Simulation summary

monoclinic Mo2TaV6 [#12] was studied in r²SCAN, where its field gradient Vzz (Ta) equals -7.39 ×10²¹ V/m², its field gradient's asymmetry (Ta) equals 0.04, its quadrupole coupling size (Ta) equals 567 MHz, its highest NQR line (Ta) equals 121 MHz, its field gradient Vzz (Mo) equals -2.31 ×10²¹ V/m² and its field gradient's asymmetry (Mo) equals 0.88.

orthorhombic Ag2Sr3Zn9 [#71] was studied in r²SCAN, where its mean Bader basin volume (Sr) equals 18.8 Å³, its mean Bader basin volume (Ag) equals 22.8 Å³ and its mean Bader basin volume (Zn) equals 20.1 Å³.

monoclinic Ag2CdSe2SiTe2 [#5] was studied in r2SCAN+rVV10, where its distance to the next valence band equals 0.01 eV.

Within GGA-PBEsol, trigonal Hf2N4Ti3 [#164] is found to have a lowest optical phonon at the zone centre (negative if imaginary) of 72.75 cm⁻¹, a resistivity from phonons at 300 K (in the basal plane) of 51.33 μΩ cm, a resistivity from phonons at 300 K (along c) of 30.72 μΩ cm, an electron-phonon coupling constant λ of 0.502 and an electrons' mean free path at 300 K of 3.590 nm.